Simulation summary

Task: estimate the DFT (r2SCAN) result for tetragonal Zr2As3Se in P4mm.
Answer: real permittivity ε′ at 633 nm 9.5 and imaginary relative permittivity (2nk) at 633 nm 20